r2SCAN+rVV10 gives rhombohedral Ti₂PSe₂ in No. 166 a layer strain when freed of 0.0 %, a layer spacing in the crystal of 8.95 Å and a shortest contact between layers of 3.63 Å.